Calculated properties

V4O3F9 (P1)
functional: r²SCAN+U
average electron effective mass: 11.00 m0

Cs2CdPdF6 (I4/mmm)
functional: r2SCAN meta-GGA
average electron effective mass: 3.00 m0

Rb2Ca2BiP (P4mm)
functional: r²SCAN+rVV10
average electron effective mass: 0.24 m0

BaBe2VF8 (R-3)
functional: r²SCAN+U
average electron effective mass: 0.56 m0

LiBaAs (P63/mmc)
functional: EV93
average electron effective mass: 0.43 m0

Ag2IrF6 (C2/m)
functional: r2SCAN meta-GGA
average electron effective mass: 6.10 m0

Rb3UNp2Se6 (C2/m)
functional: r²SCAN+rVV10
average electron effective mass: 0.42 m0

Ba2HfSe2S2 (I4/mmm)
functional: r²SCAN+rVV10
average electron effective mass: 0.29 m0

Li2MnCrF6 (P1)
functional: r²SCAN+U
average electron effective mass: 13.00 m0

LaErS3 (P21/m)
functional: r2SCAN meta-GGA
average electron effective mass: 0.50 m0

EuFCl (P4/nmm)
functional: DFT (PBEsol)
average electron effective mass: 0.98 m0

NiCO3 (R-3c)
functional: r²SCAN+U
average electron effective mass: 5.50 m0

TmAcWO6 (P312)
functional: r2SCAN meta-GGA
average electron effective mass: 2.40 m0

Rb2TlHoF6 (I4/m)
functional: r2SCAN meta-GGA
average electron effective mass: 1.30 m0

TlSi3BO8 (P-1)
functional: r2SCAN meta-GGA
average electron effective mass: 2.10 m0

Na2RuZnC6N6 (Fm-3m)
functional: DFT-LDA
average electron effective mass: 0.76 m0

K2LiNpSe4 (P2/m)
functional: r²SCAN+rVV10
average electron effective mass: 6.20 m0

Na2Pb3PuSe6 (C2/m)
functional: r²SCAN+rVV10
average electron effective mass: 6.10 m0

Rb2Sb2OF10 (P21/c)
functional: r2SCAN meta-GGA
average electron effective mass: 0.87 m0

ordered Na0.5Li0.5In0.5Ga0.5S2 (P1)
functional: DFT (PBEsol)
average electron effective mass: 0.32 m0

Na2ThAs2 (P-3m1)
functional: WC
average electron effective mass: 0.56 m0

TiSn2S5Se (P3m1)
functional: r²SCAN+D3(BJ)
average electron effective mass: 0.86 m0

CmSiS3 (P21/c)
functional: r2SCAN meta-GGA
average electron effective mass: 26.00 m0

Ag2MgScF7 (Imm2)
functional: r2SCAN meta-GGA
average electron effective mass: 0.62 m0